DFT results

Calculations on Ba₂NCl (R-3m) with DFT-r2SCAN yield a lattice constant a of 4.103 Å and a lattice constant c of 22.88 Å.